DFT results

Cs2RbCd2Cl7 in I4/mmm, no. 139 was studied in r2SCAN+rVV10, where its Cl 3p orbital occupancy per atom equals 5.7 and its mean energy of the filled chlorine 3p states measured from the valence band edge equals -1.18 eV.
K3Na3NiF8 in R-3m, no. 166 was studied in r2SCAN+U, where its K 3p orbital occupancy per atom equals 6.0, its mean energy of the filled potassium 3p states measured from the valence band edge equals -10.99 eV, its Ni 3d orbital occupancy per atom equals 8.2, its mean energy of the filled nickel 3d states measured from the valence band edge equals -1.37 eV, its F 2p orbital occupancy per atom equals 5.8 and its mean energy of the filled fluorine 2p states measured from the valence band edge equals -1.98 eV.
Within r2SCAN+U, Ca2V3O8 in C2/m, no. 12 is found to have a V 3d orbital occupancy per atom of 2.9, a mean energy of the filled vanadium 3d states measured from the valence band edge of -3.58 eV, an O 2p orbital occupancy per atom of 5.0 and a mean energy of the filled oxygen 2p states measured from the valence band edge of -3.68 eV.
TiTa2Si in Cmcm, no. 63 was studied in r²SCAN, where its Ti 3d orbital occupancy per atom equals 2.8, its band center ε_3d − E_F of occupied Ti states equals -1.36 eV, its Ta 5d orbital occupancy per atom equals 4.1, its band center ε_5d − E_F of occupied Ta states equals -2.05 eV, its Si 3p orbital occupancy per atom equals 3.1 and its band center ε_3p − E_F of occupied Si states equals -3.48 eV.
Within r²SCAN, KSnIO6 in P312 is found to have an I 5p orbital occupancy per atom of 1.5, a mean energy of the filled iodine 5p states measured from the valence band edge of -5.55 eV, an O 2p orbital occupancy per atom of 5.0 and a mean energy of the filled oxygen 2p states measured from the valence band edge of -1.91 eV.
BiIn2MoO8 in Cmmm, no. 65 was studied in r²SCAN, where its In 5p orbital occupancy per atom equals 0.7, its band center ε_5p − E_F of occupied In states equals -4.27 eV, its Mo 4d orbital occupancy per atom equals 3.3, its band center ε_4d − E_F of occupied Mo states equals -5.05 eV, its O 2p orbital occupancy per atom equals 4.9 and its band center ε_2p − E_F of occupied O states equals -3.30 eV.
Ca2LaAu2 in P4/mbm, no. 127 was studied in r²SCAN, where its La 5d orbital occupancy per atom equals 2.7, its band center ε_5d − E_F of occupied La states equals -1.61 eV, its La 4f orbital occupancy per atom equals 0.1, its band center ε_4f − E_F of occupied La states equals -2.30 eV, its Au 5d orbital occupancy per atom equals 9.7 and its band center ε_5d − E_F of occupied Au states equals -4.81 eV.
h-ZrRuAs was studied in r²SCAN, where its Zr 4d orbital occupancy per atom equals 3.1, its band center ε_4d − E_F of occupied Zr states equals -2.96 eV, its Ru 4d orbital occupancy per atom equals 7.3, its band center ε_4d − E_F of occupied Ru states equals -2.64 eV, its As 4s orbital occupancy per atom equals 1.4 and its band center ε_4s − E_F of occupied As states equals -12.60 eV.
Within r2SCAN+rVV10, TlDyTe2 in R-3m, no. 166 is found to have a Te 5p orbital occupancy per atom of 4.5 and a mean energy of the filled tellurium 5p states measured from the valence band edge of -2.80 eV.
V3Co3Ga2 in Pn-3m, no. 224 was studied in r²SCAN, where its Ga 4p orbital occupancy per atom equals 2.8 and its band center ε_4p − E_F of occupied Ga states equals -3.67 eV.
KLuPo2 in P63/mmc was studied in r2SCAN+rVV10, where its Po 6p orbital occupancy per atom equals 4.8 and its mean energy of the filled polonium 6p states measured from the valence band edge equals -1.98 eV.
YPt9In2 in P4/mmm, no. 123 was studied in r²SCAN, where its Y 4d orbital occupancy per atom equals 2.2, its band center ε_4d − E_F of occupied Y states equals -3.28 eV, its Pt 5d orbital occupancy per atom equals 9.0, its band center ε_5d − E_F of occupied Pt states equals -3.08 eV, its In 5s orbital occupancy per atom equals 1.2 and its band center ε_5s − E_F of occupied In states equals -6.20 eV.
Ce3Si2S8Br in C2/c, no. 15 was studied in r²SCAN, where its Ce 5d orbital occupancy per atom equals 1.6, its Ce 4f orbital occupancy per atom equals 1.2, its mean energy of the filled cerium 4f states measured from the valence band edge equals -0.20 eV, its Si 3p orbital occupancy per atom equals 2.1, its S 3p orbital occupancy per atom equals 4.6 and its mean energy of the filled sulfur 3p states measured from the valence band edge equals -3.11 eV.
Within r²SCAN, La2NbPt3Ge4 in P-4m2 is found to have a La 5d orbital occupancy per atom of 2.1, a band center ε_5d − E_F of occupied La states of -2.86 eV, a La 4f orbital occupancy per atom of 0.2, a band center ε_4f − E_F of occupied La states of -1.97 eV, a Nb 4d orbital occupancy per atom of 4.3 and a band center ε_4d − E_F of occupied Nb states of -2.16 eV.
ScAgAuGa in F-43m, no. 216 was studied in r²SCAN, where its Sc 3d orbital occupancy per atom equals 2.0, its band center ε_3d − E_F of occupied Sc states equals -2.45 eV, its Ag 4d orbital occupancy per atom equals 9.8, its band center ε_4d − E_F of occupied Ag states equals -5.49 eV, its Au 5d orbital occupancy per atom equals 9.6 and its band center ε_5d − E_F of occupied Au states equals -5.24 eV.
Within r²SCAN, Y4ScS4 in I4/m, no. 87 is found to have an Y 4d orbital occupancy per atom of 2.2, a Sc 3d orbital occupancy per atom of 1.9, a band center ε_3d − E_F of occupied Sc states of -2.17 eV, a S 3p orbital occupancy per atom of 4.6 and a band center ε_3p − E_F of occupied S states of -5.44 eV.